Simulation summary

HfIr2Ga (I4/mmm, #139) by PET-OMat-S (machine-learned potential) -> bulk modulus K 213 GPa
RbCd2BO3BrCl (R3, #146) by SevenNet-l3i5 (machine-learned potential) -> bulk modulus K 20 GPa
Hf3RhCu2Al3 (P-62m, #189) by r2SCAN -> bulk modulus K 150 GPa
ZnMnGa4Se8 (P-4, #81) by r2SCAN+rVV10 -> bulk modulus K 44 GPa